DFT results

Hf3ON [R3c] by r²SCAN => shear modulus G 127 GPa, tensile modulus 318 GPa
SrAg2GeSe2S2 [C2] by r²SCAN => shear modulus G 15.8 GPa, tensile modulus 42.0 GPa, negative ratio of transverse to axial strain 0.33, calculated density 5.13 g cm⁻³, bulk modulus B 37.8 GPa, universal elastic anisotropy index 0.73